| Compound | Symmetry | Functional | E$_{form}$ [eV per atom] | expt. |
|---|---|---|---|---|
| MgHfZn$_{2}$ | Fm$\bar{3}$m | GGA-PBEsol | -0.14 | - |
| cubic Sc2O3 | Ia-3 | DFT-LDA | -3.93 | formation enthalpy = -455.4 kcal/mol, or -3.95 eV/atom (298 K) |